DFT results

| Crystal | Space group | Theory | Result |
|---|---|---|---|
| O6 Pb1 Sr2 Ti1 | #87 | DFT-PBEsol | unit cell volume 267.7 Å³; number of atoms in the cell 20 |
| Rb2NaBiF6 | Fm-3m | DFT-HSE06 | unit cell volume 747.2 Å³; number of formula units Z 4 |